Simulation summary

PaAcK<sub>2</sub>Te<sub>4</sub> (P2/m, no. 10) was studied in r²SCAN+rVV10, where its saturation magnetic polarisation J<sub>s</sub> equals 0.076 T and its electron spin polarisation at ε<sub>F</sub> equals 86 %.
Ti2Ge (I4/mcm) was studied in DFT-r2SCAN, where its unscreened intraband plasma energy equals 3.38 eV, its lowest bare plasma energy over all polarisations equals 2.65 eV, its energy of the lowest-lying plasmon equals 17.90 eV, its solar-weighted absorptance of an optically thick sample equals 45 %, its visible light transmittance of a 10 nm film equals 25 % and its hyperbolic bandwidth equals 0.00 eV.
ZnCd<sub>2</sub>Mg<sub>3</sub>S<sub>6</sub> (P3m1, no. 156) was studied in PET-OMat-S+D3(BJ) (machine-learned potential), where its lowest optical phonon frequency at Γ (imaginary shown as negative) equals 29.61 1/cm, its directionally averaged lattice thermal conductivity κ<sub>L</sub> at room temperature equals 7.018 W m-1 K-1, its in-plane (⊥ c) lattice thermal conductivity at room temperature equals 8.666 W m-1 K-1, its κ<sub>L</sub> along the c axis at room temperature equals 3.723 W m-1 K-1 and its Tr(κ<sub>L</sub>)/3 at room temperature with zero isotopic mass variance equals 7.244 W m-1 K-1.
Within DFT-r2SCAN, the (01-12) surface of Y2(SO4)3 (R-3c) (ending in O over SO2) is found to have a Δz of surface O (positive away from the slab center) of -0.06 Å.
GaAlB2N4 (R3m) was studied in DFT-PBEsol, where its reciprocal of the direction-averaged inverse hole effective mass equals 0.634 m0, its Hill shear modulus equals 136.4 GPa, its aggregate Young's modulus Y (VRH) equals 346.7 GPa, its C<sub>11</sub> equals 417.2 GPa and its C<sub>12</sub> equals 174.4 GPa.
C18H30N4O8S2 (P-1) was studied in r²SCAN+rVV10, where its principal component of the electric field gradient at the sulfur site equals -20.2 ×10²¹ V/m², its EFG asymmetry parameter η at the S site equals 0.36, its magnitude of C<sub>Q</sub>(S) equals 33.9 MHz and its highest S NQR frequency equals 17.3 MHz.
IrCo<sub>2</sub> (Immm, no. 71) was studied in DFT-r2SCAN, where its closest Co–Co contact distance equals 2.57 Å and its nearest-neighbour Co–Ir distance equals 2.58 Å.
NaCl (100) on LiI (100) was studied in r²SCAN+rVV10 with HSE06 band edges, where its valence band offset ΔE<sub>v</sub> (positive if lower in LiI) equals -1.76 eV and its conduction band offset ΔE<sub>c</sub> (positive if lower in LiI) equals -0.0382 eV.
Sc2PtAu (P4/mmm) was studied in DFT-r2SCAN, where its principal component of the electric field gradient at the scandium site equals 0.05 ×10²¹ V/m², its EFG asymmetry parameter η at the Sc site equals 0.00, its magnitude of C<sub>Q</sub>(Sc) equals 0.249 MHz and its highest Sc NQR frequency equals 0.053 MHz.
CuCoZr<sub>2</sub> (P4/mmm, no. 123) was studied in DFT-r2SCAN, where its interband ε<sub>2</sub> at 3 eV equals 15 and its interband ε<sub>2</sub> at 5 eV equals 10.
Within DFT-r2SCAN, the (0001) PbRbIO<sub>6</sub> surface (P6<sub>3</sub>22, no. 182) (a half-occupied layer of Rb termination above 3 O) is found to have a surface formation energy of 0.30 J/m².
ScInS3 (Cmc21) was studied in r²SCAN+rVV10, where its conduction-band effective mass along a equals 0.67 m0, its conduction-band effective mass along c equals 1.1 m0 and its electron effective mass along b equals 5.6 m0.
Within DFT-r2SCAN, Ir<sub>3</sub>HfSc<sub>2</sub> (P4/mmm, no. 123) is found to have a C<sub>11</sub> of 303 GPa, a C<sub>12</sub> of 96.4 GPa, a C<sub>13</sub> of 139 GPa, a C<sub>33</sub> of 275 GPa, a C<sub>44</sub> of 83.7 GPa and a C<sub>66</sub> of 75.5 GPa.
Experiment gives Al2Ru (Fddd) a density of 6.206 g/cm³ (X-ray). Within DFT-r2SCAN, TiSi2-type Al<sub>2</sub>Ru is found to have an E<sub>hull</sub> of 0.0 meV/atom, a cohesive energy per atom of 5.26 eV/atom and a D<sub>calc</sub> of 6.24 g/cm^3.
Within MACE-MPA-0 (machine-learned potential), AlHf<sub>4</sub>B<sub>2</sub>Te (P-6m2, no. 187) is found to have a lowest optical phonon frequency at Γ (imaginary shown as negative) of 59.28 1/cm.
Within DFT-r2SCAN, RhPS (P2<sub>1</sub>3, no. 198) is found to have a highest polar longitudinal optical phonon frequency of 473 1/cm.
Within r²SCAN+rVV10, PtSi (101) deposited on Bi<sub>2</sub>Se<sub>3</sub> (0001) is found to have a closest atomic contact across the interface of 2.55 Å and a dipole-induced potential shift at the interface of 0.25 eV.
ordered InP<sub>0.375</sub>As<sub>0.625</sub> (P3m1, no. 156) was studied in HSE03, where its computed maximum bandgap in the neighbourhood of the Fermi energy equals 0.517 eV and its computed energy gap between occupied and unoccupied states equals 0.517 eV.
SnCo<sub>2</sub>Mn (Fm-3m, no. 225) (uniaxial strain ε = +3% along [110]) was studied in DFT-r2SCAN, where its lowest optical phonon frequency at Γ (imaginary shown as negative) equals 188.9 1/cm.
In<sub>3</sub>Ru (P4<sub>2</sub>/mnm, no. 136) (biaxially strained by -0.75% in the (110) plane) was studied in DFT-PBEsol, where its energy relative to the unstrained structure equals 1.599 meV/atom and its average in-plane stress (tensile positive) equals -1.378 GPa.
Within DFT-r2SCAN, barium indate (Ba<sub>2</sub>In<sub>2</sub>O<sub>5</sub>) (Ima2, no. 46) is found to have a shear modulus of 42 GPa and a Young's modulus of elasticity of 111 GPa.
Tb<sub>4</sub>LaS<sub>6</sub> (Cmcm, no. 63) was studied in DFT-r2SCAN, where its D<sub>calc</sub> equals 6.36 g/cm^3, its E<sub>hull</sub> (compound itself excluded from the hull) equals 11 meV/atom and its density of states at the Fermi level equals 0.30 per eV per atom.
Co<sub>21</sub>Mn<sub>2</sub>B<sub>6</sub> (Fm-3m, no. 225) was studied in DFT-r2SCAN, where its saturation magnetic polarisation J<sub>s</sub> equals 1.50 T and its electron spin polarisation at ε<sub>F</sub> equals -49 %.
the (10-1) NiCa<sub>2</sub>TeO<sub>6</sub> surface (P2<sub>1</sub>/c, no. 14) was studied in DFT-r2SCAN, where its surface formation energy equals 1.25 J/m².
Within DFT-HSE06, PbZn<sub>2</sub>YMg (I-4m2, no. 119) is found to have a C<sub>33</sub> of 117.5 GPa, a C<sub>44</sub> of 36.32 GPa, a VRH Poisson's ratio of 0.257, a polycrystalline P-wave velocity of 3.941 km s⁻¹, a transverse elastic wave velocity in the polycrystal of 2.254 km s⁻¹ and a Debye temperature from elastic wave velocities of 266.5 K.
BaNaP (P-62m, no. 189) was studied in HSE06 + SOC, where its undoped electrical conductivity over relaxation time along the a axis at 900 K equals 0.00015 ×10¹⁸ per Ω m s and its intrinsic σ/τ along c at 900 K equals 0.00049 ×10¹⁸ per Ω m s.
TaMnO<sub>4</sub> (P-1, no. 2) was studied in r²SCAN+U, where its Mn RMS displacement per axis at 0 K equals 0.038 Å, its Ta RMS displacement per axis at 0 K equals 0.027 Å and its O RMS displacement per axis at 0 K equals 0.053 Å.
Within DFT-HSE06, CsSbTe<sub>2</sub> (R-3m, no. 166) is found to have an average volume per atom of 39.3 A^3/atom.
Within r²SCAN+rVV10, C<sub>12</sub>H<sub>18</sub>N<sub>2</sub>Zn (P-1, no. 2) is found to have a N 2p electron count per atom (filled states) of 3.7, a N 2p-band center vs. VBM (occupied states) of -4.78 eV, a H 1s electron count per atom (filled states) of 0.7, a H 1s-band center vs. VBM (occupied states) of -5.36 eV, a Zn 3d electron count per atom (filled states) of 9.9 and a Zn 3d-band center vs. VBM (occupied states) of -5.50 eV.
LuCo (Pm-3m) was studied in DFT-r2SCAN, where its largest local moment equals 1.32 Bohr magnetons, its saturation magnetic polarisation J<sub>s</sub> equals 0.00 T, its abs(P(E<sub>F</sub>)) equals 0.00 % and its energy of the lowest non-ferromagnetic order relative to the ferromagnetic state equals -50 meV per magnetic atom.
A N-on-Ga antisite in ordered Sc<sub>0.125</sub>Ga<sub>0.875</sub>N (Cm, no. 8) (Wyckoff site 4b, x = 0.34, y = 0.25, z = 0.17) was studied in r²SCAN with HSE06 band edges (remark: further charges may be stable), where its (+2/+1) thermodynamic transition level above the valence band edge equals 1.29 eV, its (+2/+1) thermodynamic transition level below the conduction band edge equals 2.09 eV, its (+1/0) thermodynamic transition level above the valence band edge equals 1.67 eV, its (+1/0) thermodynamic transition level below the conduction band edge equals 1.71 eV, its (0/−1) thermodynamic transition level above the valence band edge equals 2.38 eV and its (0/−1) thermodynamic transition level below the conduction band edge equals 1.00 eV.
Within r²SCAN+rVV10, a-ZrO<sub>2</sub>-TiO<sub>2</sub>-WO<sub>3</sub> (molar ratio 50:33:17) (remark: a learned potential made the glass) is found to have an average Born dynamical charge of oxygen of -2.51 e, an average Born dynamical charge of titanium of 4.99 e, an average Born dynamical charge of tungsten of 6.35 e and an average Born dynamical charge of zirconium of 5.48 e.